Calculated properties

We ran PBE on ScInN$_2$ (scandium indium nitride) in C2/m and found that its unit-cell volume is 197.0 Å³, its number of formula units Z is 4 and its volume per atom is 12.31 Å³.
When GeSi$_2$ in P$\bar{3}$m1 is calculated with PBEsol, the cell volume (Z = 2) is 124.9 Å³.
We ran PBEsol on C$_3$Si$_2$ in R3m and found that its unit-cell volume (hexagonal axes, Z = 6) is 290.5 Å³ and its volume per atom is 9.683 Å³.
We ran r²SCAN on Bi$_2$HgSn$_2$F$_4$ (bismuth mercury tin fluoride) in I4/mmm and found that its volume of the conventional unit cell (Z = 2) is 450.0 Å³ and its volume per atom is 25.00 Å³.